First-principles data

compound, symmetry, case, functional, remark, result
Rb2PtC4N4, "Imma, no. 74", small hole polaron, r2SCAN, -, trapping energy 0.29 eV; level above valence band 0.89 eV; distortion energy 0.60 eV
AgBiP2Se6, R-3, self-trapped hole, r2SCAN+rVV10, -, trapping energy 0.09 eV; level above valence band 0.35 eV; distortion energy 0.26 eV
HfCa2O4, "Pbam, no. 55", electron self-trapping, r2SCAN, -, trapping energy 0.07 eV; level below conduction band 0.79 eV; distortion energy 0.72 eV
β-CaB4O7, -, small hole polaron, r2SCAN, -, trapping energy 1.11 eV; level above valence band 2.63 eV; distortion energy 1.52 eV; hopping barrier 0.49 eV
sodalite-type Mg4P6N12S, -, electron self-trapping, r2SCAN, -, trapping energy 0.05 eV; level below conduction band 2.62 eV; distortion energy 2.57 eV; hopping barrier 0.05 eV
calcium ferrite-type Sc2SrO4, -, small hole polaron, r2SCAN, -, trapping energy 0.41 eV; level above valence band 1.40 eV; distortion energy 0.99 eV
AgCuAl2O4, P-6m2, self-trapped electron, r2SCAN, no self-trapped carrier was found, trapping energy 0.00 eV
PdBaTeO6, "P312, no. 149", electron self-trapping, r2SCAN, -, trapping energy 0.69 eV; level below conduction band 1.67 eV; distortion energy 0.98 eV; hopping barrier 0.31 eV